We ran r2SCAN on tetragonal Pd₉Au₂In [#123] and found that its mean Bader charge (Pd) is -0.06 e, its mean Bader charge (Au) is -0.16 e and its mean Bader charge (In) is 0.88 e.
When orthorhombic CsEr₂Cu₃Se₅ [#63] is calculated with r2SCAN, the mean Bader charge (Cs) is 0.78 e, the mean Bader charge (Er) is 1.87 e, the mean Bader charge (Cu) is 0.36 e and the mean Bader charge (Se) is -1.12 e.
When Ca2Fe2O5 [Fmmm] is calculated with r²SCAN+U, the mean Bader charge (Ca) is 1.59 e, the mean Bader charge (Fe) is 1.81 e and the mean Bader charge (O) is -1.36 e.
When tetragonal Sr₂Pt₄AuGe₃ [#115] is calculated with r2SCAN, the mean Bader charge (Sr) is 1.46 e, the mean Bader charge (Pt) is -0.90 e, the mean Bader charge (Au) is -0.40 e and the mean Bader charge (Ge) is 0.36 e.
When orthorhombic SmAsS [#62] is calculated with r2SCAN, the mean Bader charge (Sm) is 1.85 e, the mean Bader charge (As) is -0.54 e and the mean Bader charge (S) is -1.31 e.
When orthorhombic KGe₃As₃ [#62] is calculated with r²SCAN+rVV10, the mean Bader charge (K) is 0.79 e, the mean Bader charge (Ge) is 0.31 e and the mean Bader charge (As) is -0.57 e.
We ran r²SCAN+rVV10 on WTe2 [P-6m2] and found that its mean Bader charge (W) is 0.73 e and its mean Bader charge (Te) is -0.36 e.
We ran r²SCAN+U on anapaite (Ca₂Fe(PO₄)₂·4H₂O) and found that its mean Bader charge (Ca) is 1.67 e, its mean Bader charge (Fe) is 1.51 e, its mean Bader charge (H) is 0.64 e, its mean Bader charge (P) is 3.86 e and its mean Bader charge (O) is -1.47 e.
We ran r2SCAN on triclinic Ba₂(O₂)F₆ [#2] and found that its mean Bader charge (Ba) is 1.73 e, its mean Bader charge (O) is 0.21 e and its mean Bader charge (F) is -0.65 e.
We ran r²SCAN+rVV10 on InPS4 [P21/c] and found that its mean Bader charge (In) is 1.38 e, its mean Bader charge (P) is 1.49 e and its mean Bader charge (S) is -0.72 e.
When Y3ScAl8 [P3m1] is calculated with r2SCAN, the mean Bader charge (Y) is 1.38 e, the mean Bader charge (Sc) is 1.36 e and the mean Bader charge (Al) is -0.69 e.
We ran r2SCAN on cubic Ba₂HfIrO₆ [#225] and found that its mean Bader charge (Ba) is 1.58 e, its mean Bader charge (Hf) is 2.63 e, its mean Bader charge (Ir) is 1.78 e and its mean Bader charge (O) is -1.26 e.
We ran r2SCAN on CaRh3Sn2 [P6/mmm] and found that its mean Bader charge (Ca) is 1.47 e, its mean Bader charge (Rh) is -0.76 e and its mean Bader charge (Sn) is 0.40 e.
When K3CeU2S6 [C2/m] is calculated with r²SCAN+rVV10, the mean Bader charge (K) is 0.80 e, the mean Bader charge (Ce) is 1.82 e, the mean Bader charge (U) is 1.94 e and the mean Bader charge (S) is -1.35 e.
We ran r²SCAN+rVV10 on orthorhombic Na₃BaSr₂BiSb₂ [#38] and found that its mean Bader charge (Na) is 0.77 e, its mean Bader charge (Ba) is 1.23 e, its mean Bader charge (Sr) is 1.38 e, its mean Bader charge (Bi) is -2.12 e and its mean Bader charge (Sb) is -2.09 e.
When rhombohedral YbU(BO₃)₂ [#148] is calculated with r²SCAN+U, the mean Bader charge (Yb) is 1.99 e, the mean Bader charge (U) is 2.53 e, the mean Bader charge (B) is 2.41 e and the mean Bader charge (O) is -1.56 e.
We ran r2SCAN on cubic Sc₆Zn₂₃Ge [#225] and found that its mean Bader charge (Sc) is 1.51 e, its mean Bader charge (Zn) is -0.31 e and its mean Bader charge (Ge) is -1.87 e.
We ran r²SCAN+U on CUBICON-type Na₃VP₃O₉N and found that its mean Bader charge (Na) is 0.91 e, its mean Bader charge (V) is 2.05 e, its mean Bader charge (P) is 3.80 e, its mean Bader charge (O) is -1.55 e and its mean Bader charge (N) is -2.22 e.
We ran r2SCAN on Ti2RhIr [Cmcm] and found that its mean Bader charge (Ti) is 1.53 e, its mean Bader charge (Rh) is -1.22 e and its mean Bader charge (Ir) is -1.85 e.
When hexagonal Al₂C [#194] is calculated with r2SCAN, the mean Bader charge (C) is -3.27 e.
We ran r2SCAN on triclinic Pd₈GaSe₂ [#2] and found that its mean Bader charge (Pd) is -0.06 e, its mean Bader charge (Ga) is 0.71 e and its mean Bader charge (Se) is -0.12 e.
We ran r2SCAN on trigonal Ag₆SbO₆ [#163] and found that its mean Bader charge (Ag) is 0.62 e, its mean Bader charge (Sb) is 3.00 e and its mean Bader charge (O) is -1.12 e.
When cubic ScCoCuIn [#216] is calculated with r2SCAN, the mean Bader charge (Sc) is 1.48 e, the mean Bader charge (Co) is -0.61 e, the mean Bader charge (Cu) is -0.69 e and the mean Bader charge (In) is -0.19 e.
We ran r²SCAN+rVV10 on orthorhombic SrInAs [#62] and found that its mean Bader charge (Sr) is 1.43 e, its mean Bader charge (In) is 0.05 e and its mean Bader charge (As) is -1.49 e.
When orthorhombic Ba₃Au₂Al₉ [#71] is calculated with r2SCAN, the mean Bader charge (Ba) is 1.12 e, the mean Bader charge (Au) is -3.06 e and the mean Bader charge (Al) is 0.31 e.
When Mg3CoRh2Sn3 [P-62m] is calculated with r2SCAN, the mean Bader charge (Mg) is 1.59 e, the mean Bader charge (Co) is -0.81 e, the mean Bader charge (Rh) is -1.64 e and the mean Bader charge (Sn) is -0.23 e.
We ran r2SCAN on monoclinic Ba₅Cu₂ [#15] and found that its mean Bader charge (Ba) is 0.66 e and its mean Bader charge (Cu) is -1.65 e.
We ran r²SCAN+rVV10 on orthorhombic CsIn₂Sn₂Br₇ [#44] and found that its mean Bader charge (Cs) is 0.88 e, its mean Bader charge (In) is 0.73 e, its mean Bader charge (Sn) is 1.13 e and its mean Bader charge (Br) is -0.66 e.
When triclinic Cr(SO₄)F [#2] is calculated with r²SCAN+U, the mean Bader charge (Cr) is 2.05 e, the mean Bader charge (S) is 4.13 e, the mean Bader charge (O) is -1.37 e and the mean Bader charge (F) is -0.70 e.
We ran r2SCAN on cubic Nb₃Co₃N [#227] and found that its mean Bader charge (Nb) is 1.10 e, its mean Bader charge (Co) is -0.51 e and its mean Bader charge (N) is -1.79 e.
When monoclinic CeAg₃Br₇ [#8] is calculated with r²SCAN+rVV10, the mean Bader charge (Ag) is 0.54 e, the mean Bader charge (Ce) is 2.04 e and the mean Bader charge (Br) is -0.52 e.
When orthorhombic Sn₂IF₃ [#63] is calculated with r2SCAN, the mean Bader charge (Sn) is 1.51 e, the mean Bader charge (I) is -0.63 e and the mean Bader charge (F) is -0.79 e.